Calculations on InZr6C (space group No. 148) with PET-OMAD-S (machine-learned potential) yield a volume of the unit cell (hexagonal axes, Z = 3) of 486.0 Å³ and a volume per atom of 20.25 Å³.
With rev-vdW-DF2, we obtain for KAu (space group Fm-3m) a volume of the unit cell (Z = 4) of 296.6 Å³.
With MS2, we obtain for Rh3MnB2C2 (space group No. 187) a volume of the unit cell of 76.97 Å³ and a number of formula units Z of 1.
Calculations on ordered Cd0.6Hg0.4Se (space group No. 44) with GGA-PBEsol yield a volume of the unit cell of 571.0 Å³, a number of atoms in the cell of 20 and a volume per atom of 28.55 Å³.